DFT results

Within hybrid DFT (HSE06), MgCoB in P4/nmm is found to have a density of electronic states g(E) within roughly 0.2 eV on either side of the Fermi level of 0.155 states/eV per atom.
Within HSE06+SOC, p-type transport in SrAl<sub>2</sub>O<sub>4</sub> (strontium aluminate) in Ama2 is found to have a thermoelectric power (TEP) at 600 K with doping of 1e+18 per cubic centimetre of 782 uV/K, a thermoelectric power (TEP) at 600 K with doping of 1e+19 per cubic centimetre of 583 uV/K, a thermoelectric power (TEP) at 600 K with doping of 1e+20 per cubic centimetre of 386 uV/K and a thermoelectric power (TEP) at 600 K with doping of 1e+21 per cubic centimetre of 193 uV/K.
GdCu<sub>5</sub> in P6/mmm was studied in DFT (r2SCAN), where its principal EFG component V<sub>zz</sub> at the Gd site equals 11.8 ×10²¹ V/m², its asymmetry parameter η of the Gd EFG tensor equals 0.00, its magnitude of the Gd quadrupole coupling constant equals 362 MHz and its frequency of the uppermost Gd NQR line equals 181 MHz.
Within DFT (r2SCAN), Ti<sub>7</sub>MoN<sub>8</sub> in Fm-3m is found to have a Ti 3d orbital occupancy per atom of 2.4, an occupied Ti 3d band center relative to the Fermi level of -4.19 eV, a Mo 4d orbital occupancy per atom of 4.6, an occupied Mo 4d band center relative to the Fermi level of -3.84 eV, a N 2p orbital occupancy per atom of 4.2 and an occupied N 2p band center relative to the Fermi level of -5.70 eV.
Within DFT (r2SCAN), the As 3d core level of Bi<sub>4</sub>As<sub>2</sub>Se<sub>3</sub> in P-3m1 (reference: arsenic, in space group 166) is found to have a BE relative to the VBM of 39.95 eV, a chemical shift of the core level of -1.75 eV, a core-level shift excluding final-state screening of -1.57 eV and a final-state relaxation component of ΔBE of -0.19 eV.
Within r2SCAN+rVV10, BeC4O4·4H2O in Cmcm is found to have a nearest-neighbour H–O distance of 0.99 Å, a nearest-neighbour spacing d(C–C) of 1.21 Å, a nearest-neighbour C–O distance of 1.26 Å and a nearest-neighbour Be–O distance of 1.61 Å.
Pd<sub>3</sub>Pt<sub>7</sub> in C2/m was studied in hybrid DFT (HSE06), where its theoretical bandgap energy equals 0.00 eV.
Within r2SCAN+rVV10, AsTeSe in C2/m is found to have an electron affinity of the monolayer of 3.81 eV, a monolayer thickness t (top to bottom atomic plane) of 3.06 Å, an interlayer spacing in the crystal of 5.09 Å and a closest atomic contact between neighboring layers of 3.26 Å.
CrFeGe2 in Fm-3m was studied in PBEsol+DMFT, where its theoretical bandgap energy equals 0.00 eV.
Within DFT (r2SCAN), Cu2Al2SeS3 in C2 is found to have an enthalpy of formation of -0.91 eV atom⁻¹.
MgPt<sub>3</sub>In<sub>5</sub> in C2/c was studied in DFT (r2SCAN), where its free-carrier plasma frequency equals 5.88 eV, its square root of the mean-square Fermi velocity equals 8.63 ×10⁵ m/s, its product of resistivity and mean free path equals 13.1 ×10⁻¹⁶ Ω m², its ħω_p,min equals 5.65 eV, its largest intraband plasma frequency equals 6.16 eV and its resistivity–mean free path product along the best axis equals 12.0 ×10⁻¹⁶ Ω m².
The Al vacancy (V<sub>Al</sub>) in AuAlTe<sub>2</sub> in Ibam was studied in r2SCAN+rVV10 with HSE06 band edges, where its E<sub>ZPL</sub> (electron capture, initial charge 0) equals 0.93 eV, its lattice relaxation energy for electron capture by the 0 charge state equals 0.09 eV, its PL peak position for radiative electron capture by the 0 charge state equals 0.84 eV and its FWHM at 300 K of the luminescence from electron capture by a centre of charge 0 equals 0.16 eV.